Tl2PbI3Cl in Cm by HSE => highest zone-centre vibration of the computed cell 144.9 cm⁻¹
Mo<sub>4</sub>Sn<sub>3</sub>PbO<sub>16</sub> in R3, No. 146 by HSE => highest zone-centre vibration of the computed cell 975.4 cm⁻¹, energy of mixing from MoSnO4 and MoPbO4 in the P213 structure -0.955 meV/atom
BaSr<sub>2</sub>TiSn<sub>2</sub>O<sub>9</sub> in P3m1, No. 156 by r²SCAN => highest zone-centre vibration of the computed cell 806.5 cm⁻¹
Mg<sub>4</sub>TeS<sub>3</sub> in Amm2, No. 38 by PET-MAD-S 1.6+D3(BJ) (machine-learned potential) => highest zone-centre vibration of the computed cell 371.1 cm⁻¹
KRbAg<sub>2</sub>Se<sub>2</sub> in P4mm, No. 99 by r²SCAN => highest zone-centre vibration of the computed cell 143.7 cm⁻¹, energy of mixing from KAgSe and RbAgSe in the P4/nmm structure 4.182 meV/atom
θ-manganese mononitride in I4/mmm, No. 139, +3% axial strain along [110] at fixed cross-section by MACE-MPA-0 (machine-learned potential) (remark: doubtful) => highest zone-centre vibration of the computed cell 335.5 cm⁻¹, energy relative to the unstrained cell 4.329 meV/atom, uniaxial stress, positive in tension 5.068 GPa
CaPdRuSi<sub>2</sub> in F222, No. 22 by PET-OMat-S (machine-learned potential) => highest zone-centre vibration of the computed cell 395.7 cm⁻¹
Cs<sub>2</sub>AlH<sub>3</sub>F<sub>2</sub> in Amm2, No. 38 by SevenNet-l3i5 (machine-learned potential) => highest zone-centre vibration of the computed cell 1437 cm⁻¹, energy of mixing from Cs2AlF5 and Cs2AlH5 in the P4/mmm structure 26.36 meV/atom
antimony selenoiodide (SbSeI) in C2/m, No. 12 by rVV10 => highest zone-centre vibration of the computed cell 188.0 cm⁻¹
RbAlBiH in P3m1 by GGA-PBEsol => highest zone-centre vibration of the computed cell 1557 cm⁻¹
NiCd<sub>3</sub>O<sub>4</sub> in Pmmm, No. 47 by PET-OMat-S (machine-learned potential) => highest zone-centre vibration of the computed cell 486.8 cm⁻¹
LiCuGa<sub>2</sub>Se<sub>3</sub>S in Cm, No. 8 by HSE => highest zone-centre vibration of the computed cell 401.8 cm⁻¹, energy of mixing from LiCuGa2Se4 and LiCuGa2S4 in the I-42m structure 3.421 meV/atom
niobium nitride (NbN) in P-62m, No. 189 by PET-OMat-S (machine-learned potential) => highest zone-centre vibration of the computed cell 641.9 cm⁻¹
CaMgGe in P4/nmm, No. 129 by r²SCAN => highest zone-centre vibration of the computed cell 308.5 cm⁻¹
InGaAlSb<sub>2</sub>As in Cc, No. 9 by HSE => highest zone-centre vibration of the computed cell 334.7 cm⁻¹, energy of mixing from InGaAlAs3 and InGaAlSb3 in the Cc structure 9.624 meV/atom
Cd<sub>3</sub>In<sub>3</sub>P<sub>3</sub>Se<sub>2</sub>S in Cm, No. 8 by HSE => highest zone-centre vibration of the computed cell 344.3 cm⁻¹, energy of mixing from CdInPS and CdInPSe in the R3m structure 0.083 meV/atom
vacancy-ordered double perovskite cesium hafnium bromide in Fm-3m, No. 225 by GGA-PBEsol => highest zone-centre vibration of the computed cell 197.9 cm⁻¹
CuAgZnSnS<sub>4</sub> in I-4, No. 82 by GGA-PBEsol => highest zone-centre vibration of the computed cell 325.4 cm⁻¹, energy of mixing from Cu2ZnSnS4 and Ag2ZnSnS4 in the I-4 structure 8.018 meV/atom
AlInGa2P3As in Cm by GAM => highest zone-centre vibration of the computed cell 417.1 cm⁻¹, energy of mixing from In2Ga2P3As and Al2Ga2P3As in the Fmm2 structure -0.285 meV/atom
In5As3SO2 in Pmm2 by r²SCAN => highest zone-centre vibration of the computed cell 509.5 cm⁻¹
magnesium titanate (MgTiO<sub>3</sub>) in Cmcm, No. 63 by rigid-ion Morse (force field) => highest zone-centre vibration of the computed cell 788.7 cm⁻¹
Na<sub>4</sub>Br<sub>3</sub>Cl in Pm-3m, No. 221 by GGA-PBEsol => highest zone-centre vibration of the computed cell 164.8 cm⁻¹, energy of mixing from NaBr and NaCl in the Fm-3m structure 8.267 meV/atom
NaCl-type barium telluride by r²SCAN => highest zone-centre vibration of the computed cell 99.97 cm⁻¹
ZrTi<sub>3</sub>S<sub>8</sub> in R-3m, No. 166 by DFT-LDA => highest zone-centre vibration of the computed cell 378.7 cm⁻¹